Q: What does DFT (r2SCAN) give for the (112̄0) surface of B₂Nb₄SSn [P6̄m2] (8.2-Å-thick slab)?
A: The density of states within about 0.2 eV of the Fermi energy is 0.564 states/eV per atom.